With DFT-r2SCAN, we obtain for SrRu2S5 (space group Pca21) a conventional cell volume (Z = 8) of 1158 Å³ and a volume per atom of 18.09 Å³.